Within r2SCAN+rVV10, C$_{14}$H$_{12}$Co$_{3}$N$_{2}$O$_{12}$ in P$\bar{1}$ (temperature: 300 K) is found to have a third-order force as a percentage of the second-order force for classical thermal displacements of 13, a percentage share of four-phonon interactions in the scattering of heat-conducting phonons of 23 and a wave-like tunneling share of κ$_{L}$ in percent of 25. Within DFT-r2SCAN, Ti$_{2}$NiAl$_{3}$ in P6$_{3}$/mmc is found to have a CIELAB lightness L* of 78, a CIE a* of 0.00, a colour coordinate b* of 5 and a metric chroma C*$_{ab}$ of 5. Zn$_{3}$SiAs$_{4}$ in Pmn2$_{1}$ was studied in DFT-r2SCAN, where its principal component of the electric field gradient at the silicon site equals -0.42 ×10²¹ V/m² and its EFG asymmetry (Si) equals 0.72. TiPtZn$_{2}$ in F$\bar{4}$3m was studied in DFT-r2SCAN, where its ε$_{2}$^inter(0.5 eV) equals 0.29, its ε$_{2}$^inter(0.75 eV) equals 0.14, its ε$_{2}$^inter(1 eV) equals 17, its ε$_{2}$^inter(1.25 eV) equals 37, its ε$_{2}$^inter(1.5 eV) equals 54 and its ε$_{2}$^inter(2 eV) equals 21. InAl$_{2}$N$_{3}$ in Cc was studied in DFT-r2SCAN, where its CBM effective mass equals 0.26 m₀. NbCrMo4 in P2/m was studied in DFT-PBEsol, where its incompressibility equals 257 GPa. Cu2SnS3 in Cc (-0.5% uniaxial strain along [001]) was studied in DFT-HSE06, where its theoretical direct gap E$_{g}$,dir equals 0.542 eV. InGa3N4 in P3m1 was studied in DFT-r2SCAN, where its single-crystal elastic constant C11 equals 304 GPa, its single-crystal elastic constant C12 equals 117 GPa, its single-crystal elastic constant C13 equals 95.8 GPa, its single-crystal elastic constant C33 equals 364 GPa, its single-crystal elastic constant C44 equals 74.6 GPa and its single-crystal elastic constant C14 equals -0.6 GPa. A Si vacancy defect (Vac$_{\mathrm{Si}}$) in MgSiAsP in I2$_{1}$2$_{1}$2$_{1}$ (defect formation energy minimized over growth conditions) was studied in r2SCAN with HSE06 band edges (remark: further charges may be stable), where its defect formation energy at the valence band maximum (q = -4) equals 10.18 eV. La3RhPt2In3 in P-62m was studied in DFT-r2SCAN, where its ε$_{2}$^inter(0.5 eV) equals 75, its ε$_{2}$^inter(0.75 eV) equals 34, its ε$_{2}$^inter(1 eV) equals 24, its ε$_{2}$^inter(1.25 eV) equals 21, its ε$_{2}$^inter(1.5 eV) equals 18 and its ε$_{2}$^inter(2 eV) equals 17. YPdPtIn in P63mc was studied in DFT-r2SCAN, where its incompressibility equals 122 GPa. Within DFT-r2SCAN, MgAgAu in Cmcm is found to have an ε$_{1}$ at 633 nm of -19 and an imaginary part of the dielectric function at 633 nm of 9.8.